First-principles data

[HSEsol] HfTiNbCu [P4mm, no. 99], constrained to the HfTiNbAu lattice: calculated band gap = 0.00 eV
[r2SCAN with HSE06 band edges] LaTa3O9 [Pnma, no. 62], native oxygen interstitial (O(i)): zero phonon line (electron capture at charge +1) = 3.19 eV, relaxation energy (electron capture at charge +1) = 1.12 eV, mean phonon energy (electron capture at charge +1) = 64 meV, lower bound on the Huang Rhys factor (electron capture at charge +1) = 17.6, classical barrier to nonradiative capture (electron capture at charge +1) = 0.95 eV, emission peak if radiative (electron capture at charge +1) = 2.07 eV
[r2SCAN+U] SrAlCr2O8 [Cm, no. 8]: states at the Fermi level = 0.42 per eV per atom
[DFT (r2SCAN)] TiMo2Si2C5 [P3m1]: density of states within about 0.2 eV of the Fermi level = 0.410 states/eV per atom